At the r²SCAN level, GaB4N4Sb in Imm2 shows a frequency of the lowest Γ-point optical mode (negative values denote imaginary frequencies) of -75.62 cm^-1.

According to PET-OMat-S (machine-learned potential), TiNiSi2 in P4/mmm has a frequency of the lowest Γ-point optical mode (negative values denote imaginary frequencies) of 84.04 cm^-1.

According to r²SCAN, ordered MgAs0.5P3.5 in P1 (ε_biax = -1% in the (001) plane) has a frequency of the lowest Γ-point optical mode (negative values denote imaginary frequencies) of 121.1 cm^-1.

At the GGA-PBEsol level, Na2ZnGeTe4 in I-4 shows a frequency of the lowest Γ-point optical mode (negative values denote imaginary frequencies) of 25.14 cm^-1.

At the GGA-PBEsol level, InAl4N2P3 in R3m (ε_biax = +3% in the (10-10) plane) shows a frequency of the lowest Γ-point optical mode (negative values denote imaginary frequencies) of 58.31 cm^-1.

At the PET-OMat-S (machine-learned potential) level, CaFe2Si2 in I4/mmm (remark: doubtful: it relaxed to a cell whose proportions differ from the given one's by over 8%) shows a frequency of the lowest Γ-point optical mode (negative values denote imaginary frequencies) of 189.7 cm^-1.

At the HSE level, chalcopyrite MgGeAs2 shows a frequency of the lowest Γ-point optical mode (negative values denote imaginary frequencies) of 76.49 cm^-1.

According to r²SCAN, Pt3Au2 in R-3m has a frequency of the lowest Γ-point optical mode (negative values denote imaginary frequencies) of 30.67 cm^-1.

At the HSE level, TiSi2Se6 in P-31m shows a frequency of the lowest Γ-point optical mode (negative values denote imaginary frequencies) of 83.13 cm^-1.

At the MACE-MPA-0 (machine-learned potential) level, LaPdMnGe2 in I-4m2 (at 10 GPa) shows a frequency of the lowest Γ-point optical mode (negative values denote imaginary frequencies) of 93.26 cm^-1.

At the PET-OMat-S (machine-learned potential) level, D022 VAl3 in I4/mmm (+2.25% shear strain between [100] and [001]) shows a frequency of the lowest Γ-point optical mode (negative values denote imaginary frequencies) of 221.7 cm^-1.

At the MACE-MPA-0 (machine-learned potential) level, ordered Zn0.5Hg0.5Se in Cm shows a frequency of the lowest Γ-point optical mode (negative values denote imaginary frequencies) of 18.74 cm^-1.

According to HSE, Rb2LiInF6 in Fm-3m has a frequency of the lowest Γ-point optical mode (negative values denote imaginary frequencies) of 91.94 cm^-1.

According to HSE, LaCu2InO4 in P-3m1 has a frequency of the lowest Γ-point optical mode (negative values denote imaginary frequencies) of 32.99 cm^-1.

At the GGA-PBEsol level, Ba2SiAl in R3m shows a frequency of the lowest Γ-point optical mode (negative values denote imaginary frequencies) of 44.22 cm^-1.

According to r²SCAN, NaAlPH in P63mc (at 2.5 GPa) has a frequency of the lowest Γ-point optical mode (negative values denote imaginary frequencies) of 94.31 cm^-1, an average high-frequency dielectric constant of 5.335, a n∞ (orientational average) of 2.310 and a ne − no of -0.351.

According to r²SCAN, Na2MgSnBr6 in R3 has a frequency of the lowest Γ-point optical mode (negative values denote imaginary frequencies) of 51.77 cm^-1, an average high-frequency dielectric constant of 3.640, a n∞ (orientational average) of 1.908 and a ne − no of 0.012.

At the GGA-PBEsol level, Hf3GeC in Cmcm shows a frequency of the lowest Γ-point optical mode (negative values denote imaginary frequencies) of 91.76 cm^-1.

At the GGA-PBEsol level, Pb4SnSTe4 in R-3m (-1% biaxial strain in the (10-10) plane) shows a frequency of the lowest Γ-point optical mode (negative values denote imaginary frequencies) of 32.69 cm^-1.

According to HSE06+D3, rhombohedral S in R-3 (at 0.5 GPa) has a frequency of the lowest Γ-point optical mode (negative values denote imaginary frequencies) of 76.92 cm^-1.

According to vdW-DF3-opt2, HgF in I4/mmm has a frequency of the lowest Γ-point optical mode (negative values denote imaginary frequencies) of 44.44 cm^-1.

At the GFN1-xTB (tight binding) level, ordered Sn0.1Si0.3Ge0.6 in Cm (+2.25% shear, axes [010] and [100]) shows a frequency of the lowest Γ-point optical mode (negative values denote imaginary frequencies) of 38.45 cm^-1.

At the r²SCAN level, HfV2PtS8 in C2/m shows a frequency of the lowest Γ-point optical mode (negative values denote imaginary frequencies) of -124.5 cm^-1.

According to GGA-PBEsol, Ti2FeIr2CuGa2 in P-4m2 has a frequency of the lowest Γ-point optical mode (negative values denote imaginary frequencies) of 87.31 cm^-1.

At the PET-OMat-S+D3(BJ) (machine-learned potential) level, C4H12F4O2Se2Sn2 in P-1 (at 1 GPa) shows a frequency of the lowest Γ-point optical mode (negative values denote imaginary frequencies) of 54.30 cm^-1.

At the GGA-PBEsol level, Be2CdZn2Te5 in R3m shows a frequency of the lowest Γ-point optical mode (negative values denote imaginary frequencies) of 27.98 cm^-1, an average high-frequency dielectric constant of 8.416 and a n∞ (orientational average) of 2.901.

At the HSE level, Hf2RuCu in Fm-3m (uniaxially strained by +0.8% along [110]) shows a frequency of the lowest Γ-point optical mode (negative values denote imaginary frequencies) of 115.8 cm^-1.

At the r²SCAN level, AgInTe2 in I-42m (+1% biaxial strain in the (110) plane, other dimensions held) shows a frequency of the lowest Γ-point optical mode (negative values denote imaginary frequencies) of 34.40 cm^-1, an average high-frequency dielectric constant of 7.503 and a n∞ (orientational average) of 2.739. Experimentally, unstrained AgInTe2 (I-42d) has an electronic permittivity of 6.48 (300 K, E perpendicular to [111]). Experimentally, unstrained AgInTe2 (chalcopyrite, I-42d) has a refractive index of 3.4.

According to SevenNet-l3i5 (machine-learned potential), ordered AgInSe0.5S1.5 in C2 (ε_biax = +0.5% in the (001) plane) has a frequency of the lowest Γ-point optical mode (negative values denote imaginary frequencies) of 34.14 cm^-1.

According to SevenNet-0 (machine-learned potential), CaPtGe in Imm2 (at 1.5 GPa) has a frequency of the lowest Γ-point optical mode (negative values denote imaginary frequencies) of 61.23 cm^-1.

According to HSE, BaRu2GeAs in I4mm has a frequency of the lowest Γ-point optical mode (negative values denote imaginary frequencies) of 94.36 cm^-1.

At the HSE level, AgCu2Al in I4/mmm shows a frequency of the lowest Γ-point optical mode (negative values denote imaginary frequencies) of 129.9 cm^-1.